DFT results

[r2SCAN meta-GGA] Li3KO2 [C2/m, No. 12]: net moment = 0.00 μB/formula unit
[r2SCAN+rVV10] SnLu2S4 [Pnma, No. 62]: net moment = 0.00 μB/formula unit
[r2SCAN+rVV10] HgGe3Si4As2 [P-3m1, No. 164]: net moment = 0.00 μB/formula unit
[r2SCAN+U] V4LiO5F7 [P1, No. 1] (remark: the magnetic order is undecided): net moment = 0.00 μB/formula unit
[r2SCAN meta-GGA] Na4CuCoS4 [I222]: net moment = 0.00 μB/formula unit
[r2SCAN+U] MoMn2MgO6 [P2_1, No. 4]: net moment = 0.00 μB/formula unit
[r2SCAN meta-GGA] Mn2KAs2 [I4/mmm, No. 139]: net moment = 0.00 μB/formula unit
[r2SCAN meta-GGA] Pt2Pd3Fe3 [Cmmm, No. 65]: net moment = 11.83 μB/formula unit